DFT results

Within HISS+SOC, Au$_{2}$GeTe$_{4}$Zn (I$\bar{4}$) (constrained to the Ag$_{2}$ZnGeTe$_{4}$ lattice) (remark: doubtful: so small a gap may close between the k-points) is found to have a computed E$_{g}$ of 0.02 eV.